DFT results

r2SCAN+U gives CsCrF4 (space group P-62m) a unit cell volume of 310.3 Å³ and a number of atoms in the cell of 18.

PET-OMat-S (machine-learned potential) predicts that GaB2As3 (space group Imm2) has a unit cell volume of 201.5 Å³, a number of atoms in the cell of 12 and a volume per atom of 16.79 Å³.

r²SCAN predicts that Ca3In2N4 (space group C2/m) has a unit cell volume (18 atoms) of 276.5 Å³ and a volume per atom of 15.36 Å³.

r2SCAN+rVV10 predicts that NaCHN4·H2O (space group Pmma) has a unit cell volume (20 atoms) of 200.6 Å³.

r2SCAN+rVV10 gives Cs2Ag2TiTe4 (space group P42/mcm) a unit cell volume (Z = 2) of 632.7 Å³.

GGA-PBEsol predicts that Ni3Sn (space group P63/mmc) has a unit cell volume (Z = 2) of 99.35 Å³ and a volume per atom of 12.42 Å³.

r²SCAN gives Hg3TeSe2 (space group Cc) a unit cell volume (24 atoms) of 752.6 Å³.

MACE-MPA-0 (machine-learned potential) gives ZrHfNbN3 (space group P3m1) a unit cell volume of 69.83 Å³ and a number of formula units Z of 1.

r²SCAN predicts that Ta2NbMn (space group P4/mmm) has a unit cell volume (4 atoms) of 64.44 Å³ and a volume per atom of 16.11 Å³.

PET-MAD-S 1.6 (machine-learned potential) gives Pb2CdBeSe4 (space group P3m1) a unit cell volume of 237.3 Å³ and a number of atoms in the cell of 8.

r²SCAN predicts that YScAuAg (space group F-43m) has a unit cell volume (Z = 4) of 344.6 Å³.

PET-OMat-S+D3(BJ) (machine-learned potential) gives ordered Mg0.5Hg0.5S0.875Se0.125 (space group P3m1) a unit cell volume (16 atoms) of 392.0 Å³.

PET-OMAD-S (machine-learned potential) predicts that Cd2HgSeTe2 (space group I-4m2) has a unit cell volume (Z = 2) of 386.9 Å³ and a volume per atom of 32.24 Å³.

HSE predicts that IrCd2 (space group Fm-3m) has a unit cell volume of 256.4 Å³ and a number of formula units Z of 4.

GGA-PBEsol predicts that Cd4As2S (space group P3m1) has a unit cell volume of 200.2 Å³ and a number of formula units Z of 1.

r²SCAN predicts that TiIr2Zn (space group P4/mmm) has a unit cell volume (Z = 1) of 56.29 Å³.

r²SCAN gives Ba2PbSnO6 (space group P4/mmm) a unit cell volume of 150.0 Å³ and a number of atoms in the cell of 10.

r²SCAN predicts that ordered KAgSi0.5Ge0.5O3 (space group C2) has a unit cell volume of 347.7 Å³ and a number of atoms in the cell of 24.

r2SCAN+D4 gives C4N4S (space group P-1) a unit cell volume (Z = 2) of 275.9 Å³ and a volume per atom of 15.33 Å³.

SevenNet-l3i5 (machine-learned potential) gives SrCu2BiF8 (space group P-1) a unit cell volume (12 atoms) of 179.2 Å³ and a volume per atom of 14.93 Å³.

r2SCAN+rVV10 predicts that C5H8N4O6 (space group P-1) has a unit cell volume of 411.2 Å³, a number of formula units Z of 2 and a volume per atom of 8.940 Å³.

r²SCAN gives HfNiAuAl (space group P-3m1) a unit cell volume (Z = 2) of 129.9 Å³ and a volume per atom of 16.23 Å³.

WC gives V2Co3Ni (space group Cmmm) a unit cell volume (Z = 2) of 130.7 Å³.

r²SCAN gives ordered BaS0.25Se0.75 (space group R-3m) a unit cell volume (hexagonal axes, 24 atoms) of 858.0 Å³.